DFT results

formula & space group & case & method & density-of-states mass of the electrons in HSE06 [mₑ] \\
\hline
MgZn$_2$Se$_3$ & #36 & - & HSE06 with spin-orbit coupling where it matters, at 300 K & 0.16 \\
InAsSe$_3$ & #12 & carriers: electrons & HSE06 with spin-orbit coupling where it matters, at 300 K & 0.38 \\